[DFT-r2SCAN] AuTaO4 (P21/c): density = 9.95 g/cc, decomposition energy (negative if stable) = 136 meV atom⁻¹, E_coh per atom = 5.52 eV/atom
[DFT-HSE06] Co3Si (P63/mmc), uniaxial strain ∥ [0001]: -1.2% (remark: without LO-TO splitting): highest Γ-point phonon frequency = 386 1/cm
[AM05] NaBi2TaO6 (R3), (10-10) in-plane biaxial strain of -1.5%: average volume per atom = 14.2 A^3/atom
[r2SCAN with HSE06 band edges] Y3CuO6 (P-1), Cu vacancy: (2+/3+) triple donor level above the valence band = 0.69 eV, (2+/3+) triple donor level below the conduction band = 1.57 eV, (+/2+) double donor level above the valence band = 0.89 eV, (+/2+) double donor level below the conduction band = 1.37 eV
[DFT-r2SCAN] Sr2MgPd3Sb4 (P-4m2): modulus of rigidity = 21.7 GPa, E-modulus = 59.2 GPa, negative ratio of transverse to axial strain = 0.36, density = 6.88 g/cc, bulk modulus (K) = 71.0 GPa, universal anisotropic index = 0.12
[r2SCAN+rVV10] Sr2C2I (P-1): reflectance at a wavelength of 450 nm = 9 %, reflectance at a wavelength of 550 nm = 11 %, reflectance at a wavelength of 633 nm = 22 %, reflectance at a wavelength of 650 nm = 23 %
[r2SCAN+rVV10] ScTa2S6 (C2/m) (remark: metallic, and in good metals electrons carry most of the heat): B/G = 1.43, speed of sound (longitudinal) = 3.85 km/s, vt = 2.31 km/s, Debye sound velocity vD = 2.56 km/s, Debye temperature = 277 K, theoretical minimum κL = 0.63 W m⁻¹ K⁻¹
[r2SCAN+U] CuMgNiF6 (P42nm): EFG Vzz (Cu) = 31.4 ×10²¹ V/m², copper electric field gradient (EFG) asymmetry parameter = 0.21, Cu quadrupolar coupling magnitude = 167 MHz, highest nuclear quadrupole resonance frequency of copper = 84.2 MHz, EFG Vzz (Mg) = -1.02 ×10²¹ V/m², magnesium electric field gradient (EFG) asymmetry parameter = 0.88
[PET-OMat-S (machine-learned potential)] ZrRuCoP2 (I-4m2): E_form = -0.86 eV/atom
[DFT-r2SCAN] amorphous nickel-cobalt-iron-boron (38 at.% Ni, 30 at.% Co, 20 at.% Fe and 12 at.% B) (remark: a learned potential made the glass; some cells are partly ordered): harmonic cV at 500 K = 0.454 J/(g K), harmonic cV at 600 K = 0.460 J/(g K)
[DFT-r2SCAN] Ba2Mg12Sn7 (P-3), (11-20) surface, terminated by a half-occupied layer of Ba2Sn over Mg: surface energy per unit area = 0.74 J/m^2
[r2SCAN+rVV10] LaSb (P4/mmm): real part ε1 of the complex permittivity for 633 nm light = 9.7, ε2 at 633 nm = 16